Crystal; Symmetry; System; Theory; Result
LuPtAl; Pnma; -; r²SCAN; "real part of the dielectric constant at a wavelength of 633 nm -2.6; ε2 at 633 nm 16"
VNi; P4/mmm; -; r²SCAN; "nearest-neighbour Ni–Ni distance 2.50 Å; nearest-neighbour V–V distance 2.50 Å"
Er3CrS6; Pnnm; calculated at 600 K; r²SCAN; "lattice thermal conductivity κL 1.4 W/(m·K); isotope-pure lattice thermal conductivity (LTC) 1.4 W/(m·K); lattice thermal conductivity κL for 100 nm grains 1.2 W/(m·K); lattice thermal diffusivity 0.68 mm²/s; CV/V 2.07 MJ/(m³ K); heat-capacity-weighted relative anharmonic linewidth (% of phonon frequency) 3.5"
Ti2GeSi; P21/m; interstitial C; r²SCAN; "binding energy (BE) of one additional C atom -1.53 eV; excess volume of the cell with one added C atom over the pristine cell 6.5 Å³; C-induced change in net cell magnetic moment (one atom added) 0.00 μB"